Compound	Space group	Method	Result
Ba9Dy4Ga2O18	P-3c1, #165	DFT-HSE06	unit cell volume (66 atoms) 1096 Å³
Li4CaB2O6	Pnnm, #58	MACE-MPA-0+D3(BJ) (machine-learned potential)	unit cell volume (Z = 2) 259.2 Å³
CsClF	I4/mmm, #139	DFT (LDA)	volume of the conventional unit cell (Z = 4) 309.0 Å³
GaAl3Se6	Cm	DFT (LDA)	unit cell volume 428.4 Å³; number of atoms in the cell 20; volume per atom 21.42 Å³
zincblende AlAs	-	MS2	volume of the unit cell 183.7 Å³; number of formula units Z 4
LiAgSnCl6	P-31c, #163	DFT-r2SCAN	volume of the unit cell (18 atoms) 423.4 Å³; volume per atom 23.52 Å³
NiAs-type PtSn	-	HSEsol+SOC	unit-cell volume (Z = 2) 78.55 Å³
LaCu3Al2	P6/mmm, #191	DFT-r2SCAN	conventional cell volume 100.9 Å³; number of formula units Z 1
AgCuAl2	P3m1, #156	PET-MAD-S 1.6 (machine-learned potential)	cell volume V 60.43 Å³; number of atoms in the cell 4; volume per atom 15.11 Å³
CaFeF5	C2/c, #15	DFT-r2SCAN	unit cell volume (28 atoms) 404.3 Å³; volume per atom 14.44 Å³
K2Mn3V8O17	C2, #5	r2SCAN+U	unit cell volume 737.4 Å³; number of atoms in the cell 60; volume per atom 12.29 Å³
LaNdO3	P3m1, #156	DFT (LDA)	volume of the conventional unit cell (Z = 1) 74.25 Å³